| Compound | Space group | Functional | Superconducting temperature by isotropic Eliashberg theory [K] | measured |
|---|---|---|---|---|
| holmium dodecaboride (HoB12) | Fm-3m, No. 225 | isotropic Eliashberg theory in r²SCAN | 0.0 | - |
| Ca2YO3 | Immm | isotropic Eliashberg theory in r²SCAN | 0.4 | - |
| ZrReGe | P-62m, No. 189 | isotropic Eliashberg theory in r²SCAN | 0.0 | - |
| γ-Nb4N3 | I4/mmm, No. 139 | isotropic Eliashberg theory in r²SCAN | 10.5 | Nb4N3 (tetragonal, I4/mmm): superconducting temperature = 7.2 K |
| Hf2PbC | P63/mmc | isotropic Eliashberg theory in r²SCAN | 0.4 | - |
| Ni4Si | I4/m, No. 87 | isotropic Eliashberg theory in r²SCAN | 0.0 | - |